Cr3PtB3 [Cmcm] by r²SCAN (remark: metallic, and in good metals electrons carry most of the heat) -> B/G ratio 1.34, longitudinal wave velocity 6.30 km s⁻¹, transverse speed of sound 3.85 km s⁻¹, vm 4.25 km s⁻¹, Debye temperature θD 583 K, minimum lattice thermal conductivity 1.7 W/(m K)
AgSn2SeS3 [R-3m, #166] by r2SCAN+rVV10 -> bare plasma frequency ωpl 2.59 eV, rms electron group velocity at EF 3.79 ×10⁵ m/s, electrical resistivity times electron MFP 29.3 ×10⁻¹⁶ Ω m², minimum plasma frequency 2.56 eV, maximum plasma energy ħω_p 2.60 eV, product of bulk resistivity and mean free path (ρ0λ) along the optimal axis 28.6 ×10⁻¹⁶ Ω m²